DFT results

| compound | symmetry | theory | orbital magnetic moment of the most magnetic atom (r2SCAN) [μ_B] |
|---|---|---|---|
| KNi2S2 | I4/mmm | r2SCAN with spin-orbit coupling in second variation | 0.086 |